First-principles data

1. SrYAgTe2Se (space group Cmcm): r2SCAN+rVV10 shifted to the HSE06 gap refractive index at 589 nm (along a) 3.31, refractive index at 589 nm (along b) 3.29, refractive index at 589 nm (along c) 3.03